Computed values

We ran DFT (PBEsol) on CrHf2N3 in Immm (under biaxial strain of +0.75% in the (001) plane) and found that its softest optical mode frequency at q = 0 (negative if unstable) is 135.0 1/cm. We ran HSE06 with spin–orbit coupling on As4HfPd4TiZr in Pm and found that its S_undoped(300 K) with DOS scattering is 7 μV K⁻¹, its S_undoped(600 K) with DOS scattering is 9 μV K⁻¹ and its S_undoped(900 K) with DOS scattering is 12 μV K⁻¹.